Formula, Symmetry, Method, Remark, Result
triclinic FeNb2O9Sr3, "P-1, #2", r2SCAN+U, -, magnetic moment 0.00 μB per formula unit
monoclinic CuGaO6SZn, "Cc, #9", HSE06 hybrid DFT, -, net magnetic moment 0.00 μB per formula unit
LiFeF6, P312, DD-PBE0, another spin order may be lower, magnetic moment 3.00 μB per formula unit
Ti4Mn3Au, P4/mmm, r2SCAN meta-GGA, -, net magnetic moment 1.58 μB/formula unit
triclinic As16Ba12Na15Rh, "P1, #1", r2SCAN+rVV10, the magnetic order is undecided, magnetic moment per formula unit 0.00 μB
CeSbOSe2, P21/m, r2SCAN meta-GGA, -, net moment 0.88 μB/formula unit
monoclinic Ba2Cr2Cu2S5Te, "Pm, #6", WC, another spin order may be lower, magnetic moment per formula unit 6.0 μB
cubic Cu3LiN, "Pm-3m, #221", r2SCAN meta-GGA, -, magnetic moment 0.00 μB/formula unit
orthorhombic Al11Li7Ni11Ti10, "Pmm2, #25", r2SCAN meta-GGA, the magnetic order is undecided, net magnetic moment 0.64 μB/formula unit
orthorhombic Al2CN2Si, "Cmc2_1, #36", r2SCAN meta-GGA, -, net moment m per formula unit 0.00 Bohr magnetons
half-Heusler HfPbPt, -, r2SCAN+rVV10, -, net magnetic moment 0.00 μB/formula unit
orthorhombic O5V2Zr, "Pnma, #62", r2SCAN+U, -, net moment m per formula unit 0.00 Bohr magnetons
tetragonal Be4Te5Zn, "I-4, #82", r2SCAN meta-GGA, -, net magnetic moment 0.00 μB/formula unit
triclinic CuFe2O8Sb2, "P-1, #2", PBE+U, -, magnetic moment 0.00 μB per formula unit
layered double perovskite CuLa2O6Sn, -, r2SCAN+U, -, magnetic moment per formula unit 0.00 μB
cubic K2Mn2O12S3, "P2_13, #198", r2SCAN+U+rVV10, -, total spin moment per formula unit 0.00 μB
cubic NbOsSb, "F-43m, #216", r2SCAN meta-GGA, -, magnetic moment per formula unit 0.00 μB
BaLaCoO4, I4mm, r2SCAN meta-GGA, other calculations of this phase find no net moment, total magnetic moment 2.91 μB/formula unit
monoclinic Sb2Te, "C2/m, #12", rev-vdW-DF2, -, net moment m per formula unit 0.00 Bohr magnetons
CrF4, P21/c, rVV10, other calculations of this phase find no net moment, total magnetization 2.0 μB per formula unit
orthorhombic RbIn(CO3)(OH)2, "Cmcm, #63", r2SCAN+rVV10, -, magnetic moment 0.00 μB/formula unit
MnIr3, Pm-3m, r2SCAN meta-GGA, -, net moment 0.00 μB/formula unit
monoclinic C3Ti2V2, "C2/m, #12", DFT (PBEsol), -, total spin moment 0.00 μB/formula unit
cubic CsAu (cesium auride), "P2_13, #198", r2SCAN meta-GGA, -, magnetic moment 0.00 μB per formula unit